DFT results

We ran r²SCAN+rVV10 on BaHfN₂(001) covered by InI(010) and found that its work of separation is 0.65 J/m², its minimum interfacial distance is 2.22 Å and its interface dipole is 1.58 eV.
When MgCr₃VTe₈ in R3m is calculated with optB88-vdW, the near-Fermi-level density of states (DOS, window half-width ≈ 0.4 eV) is 0.392 states/eV per atom, the spin polarization ratio near the Fermi energy is 57.95 % and the largest local magnetic moment (spin contribution) is 2.967 μ_B.
We ran r²SCAN+rVV10 on SrPb₂S₃ in Immm and found that its effective electron mass in the b direction is 0.17 mₑ, its conduction-band effective mass along a is 0.61 mₑ and its c-axis electron effective mass is 0.73 mₑ.
When Sr₂Sb₂S₅ in P2₁/c is calculated with r²SCAN+rVV10 shifted to the HSE06 gap, the theoretical energy difference ΔE (absorption onset minus band gap) is 0.02 eV, the photon energy hν at the 10 per micron onset of direct absorption is 2.91 eV, the direct-transition absorption coefficient α(589 nm) is 0.00 per μm and the maximum theoretical PV efficiency for a 0.5-micrometer-thick absorber (direct absorption only) is 9.5 %.
When V₅SiO₈ in F-43m is calculated with r²SCAN+U, the max. AM spin splitting is 0.30 eV, the average AM spin splitting is 0.031 eV and the energy gain of the most stable altermagnetic configuration over the lowest non-altermagnetic one is 0.8 meV per magnetic atom.
We ran r2SCAN on Ga₃PSe₃ in Pmn2₁ and found that its K0 is 45 GPa.
We ran r²SCAN with spin–orbit coupling on SrZnHf₂N₄ in Cmcm (remark: The undoped crystal's own electrons and holes change the coefficient by 10 μV/K or more up to 10¹⁸ per cm³ at 900 K, and the second set's often at heavier doping and lower temperature too. Those values hang on the gap, and on giving electrons and holes the same relaxation time. r2SCAN usually makes a gap too narrow. HSE06 gives these bands a gap of 1.57 eV) and found that its 600 K conductivity-to-relaxation-time ratio (undoped) is 0.00036 ×10¹⁸ per Ω m s and its 900 K conductivity-to-relaxation-time ratio (undoped) is 0.019 ×10¹⁸ per Ω m s.
We ran HSE06 with spin-orbit coupling where it matters, over all directions on Cd3Te2S in P31m (carriers: both) and found that its conduction-band effective mass is 0.13 mₑ.